Computed values

NbRuCuSn (space group F-43m), 99Ru Mössbauer spectrum
functional: r²SCAN
isomer shift (IS) at the Ru site relative to Ru metal: -0.27 mm/s
eQV_zz(Ru): 0.00 mm/s